Calculated properties

Q: What does r2SCAN give for orthorhombic LaScPtNiZn4 (#38)?
A: The average Sc nearest-neighbor distance is 2.679 angstrom.